Simulation summary

We ran r²SCAN on Sr3CaMn2O5S2 [I-4m2] and found that its mean Mn spin moment together with the spin it induces in its surroundings is 4 μ_B.

We ran r²SCAN on Cu2YLaO2Se2 [No. 99] and found that its conduction-band effective mass parallel to the ab plane is 0.29 mₑ and its electron effective mass along c is 0.53 mₑ.

When Mn6GaSnC2 [P4/mmm] is calculated with r²SCAN, the V/N is 13 A^3/atom.

We ran r²SCAN+rVV10 on InMnYTe3 [No. 11] and found that its zz component of the In electric-field-gradient tensor in its principal axis system is 1.63 ×10²¹ V/m², its In quadrupolar asymmetry parameter ηQ is 0.23, its In quadrupolar coupling magnitude is 30.4 MHz and its highest nuclear quadrupole resonance frequency of indium is 5.04 MHz.

We ran r²SCAN on Sr7H12Br2 [No. 174] and found that its static k value is 10.

We ran r²SCAN with HSE06 band edges on the point defect V_{S} in SnCu2BaS4 [No. 152] (site 6c at 0.06 0.56 0.05, in the growth that favours it most) (remark: further charges may be stable) and found that its formation energy E_f of the defect with charge 0 for a Fermi level at the top of the valence band is 0.90 eV.

When C8H9N3O2Se2 [No. 2] is calculated with rVV10, the min. optical phonon freq. at Γ (imag. as negative) is 36.09 1/cm.

When ScLaGeO5 [No. 15] is calculated with r²SCAN, the me*[010] is 0.53 mₑ, the conduction-band effective mass at 11° from [101] is 0.56 mₑ and the conduction-band effective mass at 8° from [10−1] is 0.67 mₑ.

When ZnHg2CdTe2S2 [No. 8] is calculated with LDA (remark: doubtful: it includes the strain energy of another functional's geometry), the mixing energy relative to CdHg2ZnTe4 and CdHg2ZnS4 in the Cm structure is 48.12 meV per atom.

We ran r²SCAN on the (1 1 1) surface plane of HgAg2GeTeSe3 [No. 8] and found that its surface energy γ is 0.3 J/m².

When Zn2Au3Y2 [No. 63] is calculated with r²SCAN, the density of states at the Fermi level with spin-orbit coupling is 0.51 per eV per atom.

When Sr4GaAs4 [P42/nmc] is calculated with r²SCAN+rVV10 (remark: metallic, and in good metals electrons carry most of the heat), the bulk/shear modulus ratio is 1.96, the P-wave velocity VP is 4.14 km/s, the vt is 2.28 km/s, the Debye-averaged speed of sound is 2.54 km/s, the ΘD is 246 K and the κL,min is 0.51 W m-1 K-1.

We ran r²SCAN+rVV10 on Al2Ag2TeSe3 [No. 5] (at 300 K) and found that its median mean free path (MFP) of heat-conducting phonons is 6.5 nm, its median vg (heat carriers) is 1.4 km/s and its median relaxation time of heat-carrying phonons is 5.1 ps.

We ran r²SCAN on GaAg3Mg4 [No. 123] and found that its K0 is 66 GPa.

We ran r²SCAN on orthorhombic MnGeN2 and found that its Mn RMS displacement per axis at 298 K is 0.077 Å, its Ge RMS displacement per axis at 298 K is 0.059 Å and its N RMS displacement per axis at 298 K is 0.070 Å.

We ran r²SCAN+rVV10 on C46H26Cl6 [No. 2] and found that its energy above hull (E_hull) is 183 meV per atom, its cohesion energy is 5.42 eV/atom and its ρ is 1.52 g/cc.

We ran r²SCAN on AlRu2Sc2 [No. 71] and found that its real part of the relative permittivity at 633 nm is 0.59 and its ε2 at 633 nm is 21.

We ran r²SCAN on Al2CuPt2CoTi2 [No. 115] and found that its K0 is 184 GPa.

When P42/mnm Bi2MgO6(100) on P42/mnm SnO2(100) is calculated with r²SCAN+rVV10, the interfacial work of separation is 2.95 J/m², the shortest interatomic distance across the interface is 2.03 Å and the interfacial dipole energy is -0.36 eV.

We ran r²SCAN on the point defect Cl_{N} (6-fold site) in WTa3Ca3N8 [No. 166] (1 in 16) and found that its cell parameter a is 6.299 Å, its cell parameter along the c axis is 17.07 Å, its average of the 6 shortest interatomic distances from the doping site is 2.504 Å and its atomic volume change ΔΩ/Ω0 is 4.449 %.

We ran r²SCAN on Ta2Cr4C3As3 [C2/c] and found that its tantalum 5d occupation number per atom is 3.9, its chromium 3d occupation number per atom is 5.0, its centre of gravity of the occupied Cr 3d states with respect to the Fermi energy is -2.72 eV, its carbon 2p occupation number per atom is 3.4, its centre of gravity of the occupied C 2p states with respect to the Fermi energy is -4.44 eV and its arsenic 4s occupation number per atom is 1.6.

We ran r²SCAN on Co4Fe3V2 [No. 12] and found that its avg. Bader vol. (V) is 10.1 Å3, its avg. Bader vol. (Fe) is 12.0 Å3 and its avg. Bader vol. (Co) is 12.4 Å3.

We ran PBEsol+D3(BJ) on Al3Cu2 [No. 164] and found that its V/N is 14 A^3/atom.

We ran WC on Al3SbAs2 [No. 164] (P-3m1 order with 33% unlike pairs) and found that its near-Fermi-level density of states (DOS, window half-width ≈ 0.4 eV) is 0.326 states/eV per atom.